Formula	Symmetry	Case	Method	Remark	Result
InSiP	R3m	-	GGA-PBEsol	doubtful	static dielectric constant κ 13.8
RuMn2N	R3m, rhombohedral	-	r2SCAN meta-GGA	-	ρλ along the worst axis 16.2 ×10⁻¹⁶ Ω m²
Ir6CrNb	P4/mmm, tetragonal	-	GGA-PBEsol	-	optical reflectance for 589 nm light 65.31 %; real refractive index (589 nm) 4.593; optical constant k at λ = 589 nm 4.656; real refractive index (193 nm) 1.035; optical constant k at λ = 193 nm 2.279
Sn3P4O14	P-1, triclinic	-	r2SCAN+rVV10	-	stiffness coefficient c11 132 GPa; stiffness coefficient c12 37.4 GPa; stiffness coefficient c13 21.0 GPa; stiffness coefficient c22 90.0 GPa; stiffness coefficient c23 17.5 GPa; stiffness coefficient c33 77.3 GPa
GaAl3Y4O12	P-1, triclinic	-	DFT-LDA	-	hole eff. mass (directional harmonic avg.) 1.099 m0
FeCeCsSe3	Cmcm, orthorhombic	-	r2SCAN+rVV10	-	⟨q_Bader⟩(Cs) 0.81 e; ⟨q_Bader⟩(Ce) 1.78 e; ⟨q_Bader⟩(Fe) 0.84 e; ⟨q_Bader⟩(Se) -1.14 e
Mg2BaS3	Immm, orthorhombic	-	r2SCAN meta-GGA	-	pressure derivative of the band gap -38.1 meV/GPa; calculated band gap volume deformation potential 2.21 eV; calculated direct-gap volume deformation potential aV 1.89 eV; bulk modulus (K) 58.0 GPa
Mg2SiS4	P-3m1, trigonal	+2% uniaxial strain along [11-20]	PBE0	-	calculated Eg^dir 4.042 eV
Sc3SbSe2	P-3m1	-	r2SCAN+rVV10	-	density 5.28 g cm⁻³; energy relative to competing phases 36 meV atom⁻¹; cohesive energy (E_coh) 5.07 eV per atom; DOS at the Fermi level 0.50 per eV per atom
TlSbF6	R-3m	holes	HSE06 + spin-orbit coupling	-	peak thermoelectric power factor per relaxation time at 300 K 24 ×10¹⁰ W/(m K² s); peak thermoelectric power factor per relaxation time at 600 K 33 ×10¹⁰ W/(m K² s); peak thermoelectric power factor per relaxation time at 900 K 35 ×10¹⁰ W/(m K² s)
monoclinic As2Se3	P21/c, monoclinic	n-type carriers	r2SCAN + spin-orbit coupling	-	peak thermoelectric power factor per relaxation time at 300 K 17 ×10¹⁰ W/(m K² s); peak thermoelectric power factor per relaxation time at 600 K 28 ×10¹⁰ W/(m K² s); peak thermoelectric power factor per relaxation time at 900 K 36 ×10¹⁰ W/(m K² s)
InMgSr3	Cmcm, orthorhombic	(010)-oriented surface, 11.0 Å film	HSE06 hybrid DFT	doubtful: it includes the strain energy of another functional's geometry	specific surface energy 0.32 J/m²
Al2NiRh	Fm-3m, cubic	-	BEEF-vdW	-	lowest zone-center optical phonon frequency (negative if imaginary) 164.6 1/cm
glassy In–Ga–Zn–O (14.3 at.% In, 14.3 at.% Ga, 14.3 at.% Zn and 57.1 at.% O)	-	Pd at the In position, mean across sites	HSE06 hybrid DFT	this method failed its lab check; a learned potential made the glass	effective U for charge state 0 0.78 eV; effective U for charge state -1 1.84 eV; effective U for charge state -2 0.43 eV
InAu3Ba2Sb4	P-4m2, tetragonal	-	r2SCAN+rVV10	-	spectral reflectance R(λ) at 450 nm 48 %; spectral reflectance R(λ) at 550 nm 50 %; spectral reflectance R(λ) at 633 nm 48 %; spectral reflectance R(λ) at 650 nm 48 %
Cd2AgBaNa2P3	C2221, orthorhombic	-	r2SCAN meta-GGA	-	E_f -0.54 eV per atom
Au3SnSb2	I4/mmm	(101) surface, ending in Sb over Au	r2SCAN meta-GGA	-	work function φ 4.66 eV
Al2CuCoRh2Ti2	P-4m2, tetragonal	Ga_Al defect, 1 in 8	PBEsol+DMFT	-	largest lasting magnetic moment of any d shell in the paramagnetic regime 0.677 Bohr magnetons; instantaneous d-shell moment (maximum over sites) 1.570 Bohr magnetons
AlIn5La	P4/mmm, tetragonal	-	r2SCAN meta-GGA	-	5d orbital population per La atom (occupied states) 2.4; occupied La 5d band center relative to the Fermi level -2.58 eV; 4f orbital population per La atom (occupied states) 0.2; occupied La 4f band center relative to the Fermi level -1.09 eV; 5s orbital population per In atom (occupied states) 1.2; occupied In 5s band center relative to the Fermi level -5.16 eV
Sr0.257Pb0.743Te	Fm-3m, cubic	random-alloy phase	r2SCAN+rVV10	-	V/N 35.0 Å³ per atom
LaSrKBr6	P-31c, trigonal	-	r2SCAN+rVV10 shifted to the HSE06 gap	-	long-wavelength refractive index 1.70; high-frequency dielectric constant 2.88; real refractive index (589 nm) 1.72; birefringence in the long-wavelength limit 0.021; Δn(589 nm) 0.022; Abbe number Vd 36
α-NaMnO2	C2/m	at 600 K	r2SCAN+U	-	lattice thermal conductivity κL 6.5 W/mK; isotopically pure lattice thermal conductivity 6.5 W/mK; lattice thermal conductivity at a grain size of 100 nm 5.6 W/mK; thermal diffusivity due to phonons 1.8 mm²/s; constant-volume volumetric heat capacity ρc_v 3.60 MJ/(m³ K); Cv-weighted anharmonic phonon linewidth as % of frequency 5.8
KBaMn4P4	Cmmm	-	r2SCAN+DMFT at 600 K with a fixed double counting, paramagnetic	-	gap in the paramagnetic DMFT spectral function 0.0 eV; maximum instantaneous local moment along a single axis (DMFT) 3.07 Bohr magnetons; long-time μ_loc (DMFT) 2.63 Bohr magnetons
MgZr3C2	P63/mmc	(0001) surface, ending in Mg over Zr	r2SCAN meta-GGA	-	work function φ 4.02 eV
Mo2C	-	(11-20) slab, about 10 Å thick, with W for the outermost Mo	GGA-PBEsol	-	work function φ 4.40 eV
In3Cu3Ni4	P2/m, monoclinic	-	r2SCAN meta-GGA	-	E_f 0.05 eV per atom
Cr4Si2O7Cl2	Pc, monoclinic	-	r2SCAN+U	-	distance to the convex hull 53 meV atom⁻¹; density 3.47 g cm⁻³
TaOI2	C2/m, monoclinic	at 300 K	r2SCAN+rVV10	-	v_median of heat carriers along the axis of largest κ 4.7 km s⁻¹; τ_median of heat carriers along the axis of largest κ 8.9 ps
Zn2PtIr	P4/mmm, tetragonal	-	r2SCAN meta-GGA	-	interband contribution to ε2 at 3 eV 9.7; interband contribution to ε2 at 5 eV 6.2
TaPd9Sn2	P4/mmm	-	r2SCAN meta-GGA	-	nearest-neighbour spacing d(Pd–Pd) 2.74 Å; dNN(Ta–Pd) 2.74 Å; dNN(Pd–Sn) 2.80 Å
Rh6VTa	P4/mmm, tetragonal	Ti_Ta defect, 1 in 4	r2SCAN meta-GGA	-	density of states within about 0.4 eV of the Fermi energy 0.612 states/eV per atom
Sn2BiNaO6	Imm2, orthorhombic	-	r2SCAN meta-GGA	-	density 7.354 g cm⁻³; average nearest-neighbour interatomic distance 2.105 Å; a 5.680 Å; b 7.858 Å; lattice parameter c 5.720 Å; average nearest-neighbor distance at the 6-coordinate Sn site 2.064 Å